At the r²SCANh level, YInO3 (Pnma) shows a unit cell volume (Z = 4) of 256.6 Å³.
At the DFT (PBE) level, sulvanite Cu3NbSe4 shows a unit cell volume of 187.8 Å³, a number of formula units Z of 1 and a volume per atom of 23.47 Å³.